Calculated properties

At the PET-OMAD-S+D3(BJ) (machine-learned potential) level, NOClF4 (space group I4cm) (at 3 GPa) shows a lowest Γ-point phonon frequency excluding acoustic modes (imaginary reported as negative) of 74.46 cm^-1.
According to MACE-MPA-0 (machine-learned potential), Ge6SiO8 (space group F-43m) (on the lattice of Sn6SiO8) has a lowest Γ-point phonon frequency excluding acoustic modes (imaginary reported as negative) of -148.9 cm^-1.
At the DFT (r2SCAN) level, MgZnHgO3 (space group P2/m) shows a lowest Γ-point phonon frequency excluding acoustic modes (imaginary reported as negative) of 67.58 cm^-1, an average high-frequency dielectric constant of 5.544 and an isotropically averaged refractive index n(λ → ∞) of 2.355.
According to r2SCAN+D3(BJ), NiSe2 (space group P-3m1) (+2.4% biaxial strain in the (0001) plane, other dimensions held) has a lowest Γ-point phonon frequency excluding acoustic modes (imaginary reported as negative) of 129.3 cm^-1.
According to PET-OMAD-S (machine-learned potential), ordered Cs1.5Rb0.5NaAs (space group P3m1) (on the lattice of Cs3RbNa2P2) has a lowest Γ-point phonon frequency excluding acoustic modes (imaginary reported as negative) of 41.01 cm^-1.
At the PBEsol0 level, RbCrS2 (space group R3m) (+2% biaxial strain in the (10-10) plane) shows a lowest Γ-point phonon frequency excluding acoustic modes (imaginary reported as negative) of 79.29 cm^-1.
According to hybrid DFT (HSE06), ordered Mg0.125Cd0.875S0.125Se0.875 (space group P3m1) (-0.5% biaxial strain in the (0001) plane) has a lowest Γ-point phonon frequency excluding acoustic modes (imaginary reported as negative) of 18.20 cm^-1.
At the DFT (r2SCAN) level, WS3 (space group Im-3) shows a lowest Γ-point phonon frequency excluding acoustic modes (imaginary reported as negative) of 92.88 cm^-1.